Computed values

Task: estimate the r²SCAN result for CaBe2Ge2-type Ni₂LaAs₂.
Answer: resistivity at 300 K with current parallel to a 42 uOhm cm and electrical resistivity along the c axis at 300 K 65 uOhm cm

Task: estimate the r²SCAN result for Ru₂LaSrGe₂ (P4mm).
Answer: resistivity at 300 K with current parallel to a 87 uOhm cm and electrical resistivity along the c axis at 300 K 65 uOhm cm

Q: What does r²SCAN give for SnCo₃Ge₂ (P6/mmm)?
A: The resistivity at 300 K with current parallel to a is 55 uOhm cm and the electrical resistivity along the c axis at 300 K is 3.4 uOhm cm.

Experimentally, WC (P-6m2) has a resistivity of 19.2 μΩ cm (printed as conductivity) and a resistivity of 19.2 μΩ cm (WC type).
Task: estimate the PBEsol + spin-orbit coupling result for hexagonal WC (P-6m2).
Answer: resistivity at 300 K with current parallel to a 13 uOhm cm and electrical resistivity along the c axis at 300 K 13 uOhm cm

Task: estimate the PBEsol + spin-orbit coupling result for Hg₇Rb₂ (P-3m1).
Answer: resistivity at 300 K with current parallel to a 51 uOhm cm and electrical resistivity along the c axis at 300 K 56 uOhm cm

Q: What does r²SCAN give for GaRu₄Zr₂Sc (R-3m)?
A: The resistivity at 300 K with current parallel to a is 15 uOhm cm and the electrical resistivity along the c axis at 300 K is 13 uOhm cm.

Task: estimate the r²SCAN result for Pt₂LaB (P6₂22).
Answer: resistivity at 300 K with current parallel to a 60 uOhm cm and electrical resistivity along the c axis at 300 K 36 uOhm cm

Task: estimate the r²SCAN result for WRh3 (P63/mmc).
Answer: resistivity at 300 K with current parallel to a 23 uOhm cm and electrical resistivity along the c axis at 300 K 19 uOhm cm

Q: What does r²SCAN give for Ti5C4O (R-3m)?
A: The resistivity at 300 K with current parallel to a is 87 uOhm cm and the electrical resistivity along the c axis at 300 K is 57 uOhm cm.

Q: What does r²SCAN give for NdNiC2 (Amm2)?
A: The resistivity at 300 K with current parallel to a is 40 uOhm cm, the electrical resistivity along the b axis at 300 K is 84 uOhm cm and the electrical resistivity along the c axis at 300 K is 110 uOhm cm.

Task: estimate the r²SCAN result for Rh₃LaB₂ (P6/mmm).
Answer: resistivity at 300 K with current parallel to a 68 uOhm cm and electrical resistivity along the c axis at 300 K 16 uOhm cm

Task: estimate the r²SCAN result for Ti₂ZrN (Cmmm).
Answer: resistivity at 300 K with current parallel to a 32 uOhm cm, electrical resistivity along the b axis at 300 K 18 uOhm cm and electrical resistivity along the c axis at 300 K 16 uOhm cm